DFT results

- Zr3Sc2Si3 (space group P63/mcm, No. 193): r2SCAN volume of the conventional unit cell 305.6 Å³, number of atoms in the cell 16, volume per atom 19.10 Å³
- LiCu2Ge (space group Fm-3m): PET-OMat-S (machine-learned potential) volume of the conventional unit cell (Z = 4) 204.5 Å³, volume per atom 12.78 Å³
- Ru3Ta (space group R-3m, No. 166): r2SCAN volume of the conventional unit cell (hexagonal axes, 36 atoms) 522.5 Å³, volume per atom 14.51 Å³
- In2NP (space group P-4m2): PBE volume of the conventional unit cell 83.35 Å³, number of atoms in the cell 4, volume per atom 20.84 Å³
- Ga2PtSiS6 (space group P-1, No. 2): HSE06+D3 volume of the conventional unit cell (40 atoms) 806.4 Å³
- Os2Si3 (space group Pbcn, No. 60): PET-OMATPES (a learned potential that was trained on r2SCAN), at its own relaxed structure and not DFT's volume of the conventional unit cell (Z = 8) 563.6 Å³
- AlRuLiH6 (space group R3, No. 146): HSE06 volume of the conventional unit cell (hexagonal axes, Z = 3) 250.3 Å³, volume per atom 9.270 Å³
- Cr2MoO6H (space group Pmn21, No. 31): r2SCAN+U volume of the conventional unit cell (Z = 2) 193.8 Å³, volume per atom 9.690 Å³